Computed values

formula  symmetry  case  theory  remark  result
Mg6TiO8  Fm-3m, #225  [001] axis strained uniaxially by +2%  rigid-ion Morse (force field)  -  energy relative to the unstrained cell 2.056 meV/atom; uniaxial stress, positive in tension 3.104 GPa
Hf2ZrN2  R-3m  (01-12) surface, ending in Hf over N  r2SCAN  -  work function 3.57 eV
RuHBr4  C2/c, #15  -  r2SCAN+rVV10 shifted to the HSE06 gap  -  computed onset above band gap 0.06 eV; onset of direct absorption at 10 per μm 1.93 eV; efficiency of an ideal solar cell 0.5 μm thick by direct absorption 21.6 %
YScZr2As4  P2/m, #10  -  r2SCAN  -  mean Bader charge (Y) 1.74 e; mean Bader charge (Sc) 1.65 e; mean Bader charge (Zr) 1.74 e; mean Bader charge (As) -1.72 e
Ba2GeTe2S2  P21/m, #11  -  r2SCAN+rVV10 shifted to the HSE06 gap  -  computed onset above band gap 0.71 eV; onset of direct absorption at 10 per μm 2.68 eV; direct absorption at 589 nm 0.35 per μm; efficiency of an ideal solar cell 0.5 μm thick by direct absorption 13.7 %
EuTiSiO5  C2/c, #15  -  r2SCAN  -  hole mass (at 7° from the normal to the bc plane) 9.3 m_e
Sr2MgP2  Cmc21, #36  -  PBEsol  -  mean electronic relative permittivity 8.060; long-wavelength refractive index (mean over directions) 2.839
Cs2PdHg2H4  I4/mmm, #139  -  r2SCAN  -  nearest neighbours (Pd–H) 1.66 Å; nearest neighbours (Pd–Hg) 2.78 Å; nearest neighbours (Cs–H) 3.43 Å
amorphous B73N27 (ρ = 2.450 g/cm³)  -  -  r2SCAN+rVV10  a learned potential made the glass  pressure -3.1 GPa
GaAl3As3Sb  P3m1, #156  (0001)-plane biaxial strain: -1.2%  GFN1-xTB (tight binding)  -  lowest optical phonon at the zone centre (negative if imaginary) -29.58 cm⁻¹
Ca3AlN  Pm-3m, #221  -  r2SCAN  -  bulk modulus 54 GPa
Rb4PuF10  P4/m, #83  -  r2SCAN  -  energy above hull 19 meV/atom; cohesive energy 4.04 eV/atom; density 4.37 g/cm³; formation energy with spin-orbit coupling -3.058 eV/atom
MgBeSn2As4  I-4, #82  (001) face, terminated by half a layer of As, with BeSn beneath and, on the other side, terminated by half a layer of As, with MgSn beneath  r2SCAN+rVV10  -  mean surface energy 0.93 J/m²; filled surface states above valence top 0.11 eV; empty surface states below conduction bottom 0.27 eV; mean tensile surface stress averaged over directions 0.9 N/m
TbMnO4  I41/amd, #141  -  r2SCAN+U  -  distance to the next valence band of its spin 0.10 eV
Na2ZnGaF8  Cmmm, #65  -  r2SCAN shifted to the HSE06 gap  -  refractive index at 589 nm (along a) 2.04; refractive index at 589 nm (along b) 1.49; refractive index at 589 nm (along c) 1.94
Ti4MnSe8  R-3m, #166  -  HSE06  -  largest spin moment on one atom 4.569 μB
NaAlPo2  I4/mcm, #140  -  PBEsol  doubtful  static dielectric constant 18.7
LiAgPb2F6  R-3, #148  -  r2SCAN shifted to the HSE06 gap  -  onset of direct absorption at 1 per μm 5.23 eV; computed onset above band gap 0.22 eV; onset of direct absorption at 10 per μm 6.08 eV; direct absorption at 589 nm 0.00 per μm; efficiency of an ideal solar cell 0.5 μm thick by direct absorption 0.0 %
Fe5B6  Cmmm  -  r2SCAN  -  largest atomic moment 1.90 μB; magnetisation 1.22 T; size of the spin polarisation at Fermi level 44 %; lead of parallel spins over the best other order 7 meV per magnetic atom
Y2MgN  Cmcm  -  r2SCAN  -  largest atomic moment 0.09 μB; magnetisation 0.00 T; size of the spin polarisation at Fermi level 0.00 %
ZrRuCuAl  F-43m  -  PBEsol  -  computed band gap 0.00 eV
ordered Na0.8Li0.2I  Immm, #71  (100) face, thickness t = 4.4 Å  HSE06  -  surface electron affinity 2.04 eV
HfNb2Ge2  P4/mbm, #127  -  r2SCAN  -  states at Fermi level with spin-orbit coupling 0.23 per eV per atom
W(111)–monolayer MoS2 interface  -  -  r2SCAN+rVV10 with HSE06 band edges  the sheet didn't stay whole; this method failed a lab check: a barrier's change between two contacts, against spectra  electron barrier 0.760 eV; hole barrier 1.32 eV
9R Na  R-3m  -  r2SCAN  -  reflectance (450 nm) 94 %; reflectance (550 nm) 95 %; reflectance (633 nm) 96 %; reflectance (650 nm) 96 %
Ta4W  I4/m  (100) surface  PBEsol  -  surface energy 2.99 J/m2
gadolinium aluminate perovskite  -  T = 600 K  r2SCAN  -  cubic forces at classical thermal displacements percent of harmonic 17; four phonon percent of heat carrying phonons scattering 9; tunnelling percent of conductivity 19
NbNi4Al3  R-3m, #166  -  r2SCAN  -  states at the Fermi level 0.58 per eV per atom
P42/mnm CoGa3(100) on Im-3m Fe(100)  -  -  r2SCAN+rVV10  -  work of separation 3.79 J/m²; shortest distance across 2.43 Å
Fe7Co  P4/mmm, #123  (001) face, terminated by 2 Fe, with FeCo beneath  r2SCAN  -  work function 3.72 eV
Sr2CaIrO6  Fm-3m, #225  -  HSE06  -  computed band gap 1.51 eV
KNiAsO4  R-3  -  r2SCAN+U  without LO-TO splitting  highest zone-center phonon 891 cm-1